crystal; space group; functional; G-modulus [GPa]; modulus of elasticity [GPa]; Poisson's ratio σ; theoretical density [g/cm³]; K [GPa]; universal anisotropy index A^U
KVOF3; No. 12; r2SCAN+U; 21.3; 53.4; 0.25; 3.05; 34.0; 0.88